## double perovskite Ca2CrOsO6
DFT-r2SCAN results
net magnetic moment: 0.00 μB/formula unit

## hafnium vanadium oxide (Hf7VO16) in P1
r2SCAN0 results
remark: the magnetic order is undecided
total magnetic moment per formula unit: 1.00 Bohr magnetons

## stannite copper zinc germanium selenide
DFT-HSE06 results
magnetic moment per formula unit: 0.00 μB

## UPSe in P4/nmm
DFT-r2SCAN results
total magnetic moment per formula unit: 2.49 μB

## lanthanum platinum silicide (LaPt2Si) in Cmcm
DFT-r2SCAN results
magnetic moment: 0.00 μB/formula unit

## BiPt3Se5 in P31c
DFT-PBEsol results
total magnetic moment per formula unit: 0.00 μB

## Cs2PbNiBr6 in P-6m2
DFT-r2SCAN results
total magnetic moment per formula unit: 0.00 μB

## nickel zinc telluride (Ni4Zn3Te) in P4/nmm
DFT-r2SCAN results
remark: the magnetic order is undecided
magnetic moment: 0.00 μB/formula unit